DFT results

When a barium vacancy (VBa) in MgBaO2 (space group Cmcm) (in the growth regime where the defect forms most readily) is calculated with r2SCAN with HSE06 band edges (remark: further charges may be stable), the formation energy with Fermi level in mid gap is 0.80 eV.
When amorphous Ti0.38Ba0.31Nb0.31O1.85 is calculated with r2SCAN with HSE06's shift (remark: a learned potential made the glass), the computed Tauc gap is 4.475 eV and the refractive index at 633 nm is 2.040.
When Pt4Mo (space group I4/m) ((001) biaxial strain, ε = -0.5%) is calculated with PET-OMat-S (machine-learned potential) (remark: without LO-TO splitting), the highest zone-center phonon frequency is 168 cm⁻¹.
When GaNi3La2 (space group P6_3/mmc) is calculated with r²SCAN, the mean Bader basin volume (La) is 22.4 Å³, the mean Bader basin volume (Ni) is 18.8 Å³ and the mean Bader basin volume (Ga) is 20.5 Å³.
When NaPtIrO4 (space group Imma) is calculated with r²SCAN, the nearest neighbours (Pt–O) is 2.04 Å, the nearest neighbours (Ir–O) is 2.07 Å and the nearest neighbours (Na–O) is 2.25 Å.
We ran r2SCAN+SOC on p-type carriers in CdCu2SiSe4 (space group Pmn2_1) (remark: The undoped crystal's own electrons and holes change the coefficient by 10 μV/K or more up to 10¹⁸ per cm³ at 900 K, and the second set's often at heavier doping and lower temperature too. Those values hang on the gap, and on giving electrons and holes the same relaxation time. r2SCAN usually makes a gap too narrow. HSE06 gives these bands a gap of 1.53 eV) and found that its Seebeck coefficient at 600 K (doping 1e+18 per cm³) is 630 μV/K, its Seebeck coefficient at 600 K (doping 1e+19 per cm³) is 435 μV/K, its Seebeck coefficient at 600 K (doping 1e+20 per cm³) is 254 μV/K and its Seebeck coefficient at 600 K (doping 1e+21 per cm³) is 125 μV/K.
We ran HSE06+SOC on the junction between Ga0.5625Al0.4375Sb and InAs, strained to GaSb (001) and found that its electron barrier from the first layer into the second is -1.257 eV, its hole barrier from the first layer into the second is 0.401 eV, its computed first layer's gap is 1.120 eV and its computed second layer's gap is 0.263 eV.
We ran SCAN on MgBa (space group Imma) and found that its density of states within about 0.2 eV of the Fermi level is 0.986 states/eV per atom and its mean Fermi velocity is 3.921 10⁵ m/s.
We ran r²SCAN on WPdSrO6 (space group P312) and found that its mean Bader charge (Sr) is 1.72 e, its mean Bader charge (Pd) is 1.52 e, its mean Bader charge (W) is 3.13 e and its mean Bader charge (O) is -1.06 e.
When IrRuSb6 (space group C2/m) is calculated with r2SCAN+rVV10, the volume is 25 Å³ per atom.
When In3YBi4O12 (space group P1) is calculated with r²SCAN (remark: doubtful), the mean electron effective mass is 1.05 electron masses.
We ran PBEsol on GaIn2Cd3Sb3S3 (space group Cm) and found that its bulk modulus is 50 GPa.
We ran r2SCAN+rVV10 on a self-trapped hole in BaCaTe4 (space group P4/nbm) (remark: no self-trapped carrier was found) and found that its trapping energy is 0.00 eV.
We ran r²SCAN on Al2NiYb (space group Cmcm) and found that its bulk modulus is 79 GPa.
We ran r²SCAN on ZnCu2Ca2 (space group Immm) and found that its colour CIELAB (L*) is 87, its colour CIELAB (a*) is -2, its colour CIELAB (b*) is 9 and its colour CIELAB (C*) is 9.
When Bi substituting for Hf in HfZrTiTe6 (space group P3m1) (1 in 4) is calculated with r2SCAN+D3(BJ), the lattice constant a is 3.958 Å, the lattice constant c is 19.90 Å, the mean distance from the doped site to its 6 nearest neighbours is 3.021 Å and the change in volume per atom is 2.069 %.
We ran r²SCAN on GaFe8Zr3 (space group R3m) and found that its states at the Fermi level per eV per atom of its element (Zr 4d) is 0.48, its states at the Fermi level per eV per atom of its element (Fe 3d) is 0.45, its states at the Fermi level per eV per atom of its element (Ga 4s) is 0.045 and its states at the Fermi level per eV per atom of its element (Ga 4p) is 0.40.
We ran r²SCAN on Ca5P8 (space group C2/m) (T = 300 K) and found that its lattice thermal conductivity (a) is 4.6 W/(m K), its lattice thermal conductivity (b) is 4.6 W/(m K) and its lattice thermal conductivity (c) is 5.6 W/(m K).
When CuMn2Br5 (space group Cm) is calculated with r2SCAN+U+rVV10, the distance to the next valence band of its spin is 0.00 eV.
We ran HSE06 on Mo2Sn3Ge (space group Fmm2) and found that its volume is 19 Å³ per atom.
We ran r²SCAN on Mn5Ta4Sc (space group P4/mmm) and found that its states at the Fermi level is 0.55 per eV per atom.
We ran r²SCAN on AlAu4Cu (space group Cmmm) and found that its field gradient Vzz (Cu) is -0.68 ×10²¹ V/m², its field gradient's asymmetry (Cu) is 0.13, its quadrupole coupling size (Cu) is 3.60 MHz, its highest NQR line (Cu) is 1.81 MHz and its field gradient Vzz (Al) is 0.33 ×10²¹ V/m².
We ran PET-OMat-S (machine-learned potential) on CdAu2GeS4 (space group Pmn2_1) ((100) biaxial strain, ε = -1.6%) and found that its energy relative to the unstrained cell is 1.175 meV/atom and its mean in-plane stress, positive in tension is -0.468 GPa.
We ran r²SCAN on InPd7S2 (space group I4/mmm) and found that its field gradient Vzz (In) is -1.30 ×10²¹ V/m², its field gradient's asymmetry (In) is 0.00, its quadrupole coupling size (In) is 24.3 MHz, its highest NQR line (In) is 4.05 MHz, its field gradient Vzz (S) is 0.75 ×10²¹ V/m² and its field gradient's asymmetry (S) is 0.00.